3C-elemental silver by SevenNet-l3i5 (machine-learned potential) → cell volume V 72.27 Å³, number of atoms in the cell 4
Pb4Sn2P2O13 (Imm2) by MACE-MPA-0 (machine-learned potential) → cell volume V 543.5 Å³, number of atoms in the cell 42
ThPa2Te9 (P-1) by optB86b-vdW → cell volume V (Z = 2) 779.0 Å³
ordered Hf0.75Zr0.25O2 (Amm2) by PET-MAD-S 1.6 (machine-learned potential) → cell volume V 267.9 Å³, number of atoms in the cell 24
ordered CuSn0.5Si0.5S2 (I-42m) by PBEsol → cell volume V (16 atoms) 309.3 Å³
La2SnO (P4/nmm) by SevenNet-0 (machine-learned potential) → cell volume V (Z = 2) 212.8 Å³
R8 Ge (R-3) by r²SCAN → cell volume V (hexagonal axes) 501.6 Å³, number of atoms in the cell 24
TlSbO3 (P-31c) by r²SCAN → cell volume V 365.8 Å³, number of atoms in the cell 20